Calculated properties

Within SCAN+rVV10, RbKNaAs (F$\bar{4}$3m, no. 216) is found to have a cell volume (16 atoms) of 466.9 Å³.
spinel Zr$_3$N$_4$ was studied in GGA-PBE, where its conventional cell volume equals 768.6 Å³ and its number of formula units Z equals 8.
Within r²SCAN, rhombohedral Sb (R-3m) is found to have a volume of the conventional unit cell (hexagonal axes, 6 atoms) of 188.9 Å³.
CuMnO$_2$ (P$\bar{1}$, no. 2) was studied in GGA-PBEsol, where its unit cell volume equals 44.66 Å³, its number of atoms in the cell equals 4 and its volume per atom equals 11.16 Å³.
Within GGA-PBEsol, Fe3Co2Pt4Ni3 (P2/m) is found to have a cell volume V (12 atoms) of 148.5 Å³.
GdScTa$_2$B$_6$ (Pmn2$_1$, no. 31) was studied in r²SCAN, where its unit cell volume equals 228.2 Å³ and its number of formula units Z equals 2.
Within r²SCAN+rVV10, SO$_3$ (P2$_1$/c, no. 14) is found to have a conventional cell volume of 203.2 Å³ and a number of atoms in the cell of 16.
CeSi (Pnma) was studied in LDA, where its cell volume (Z = 4) equals 174.2 Å³.
Within mBEEF, InPF$_6$ (R$\bar{3}$, no. 148) is found to have a unit-cell volume (hexagonal axes) of 362.1 Å³, a number of atoms in the cell of 24 and a volume per atom of 15.09 Å³.
Within r²SCAN, MgB$_2$C$_4$ (Cmcm, no. 63) is found to have a cell volume (28 atoms) of 191.0 Å³ and a volume per atom of 6.820 Å³.
Ir2Rh4Al3Cd3 (Pmmm) was studied in r²SCAN, where its unit cell volume (12 atoms) equals 177.5 Å³.
Within r²SCAN, LaHgSn$_2$ (P4/mmm, no. 123) is found to have a volume of the unit cell of 108.1 Å³, a number of atoms in the cell of 4 and a volume per atom of 27.02 Å³.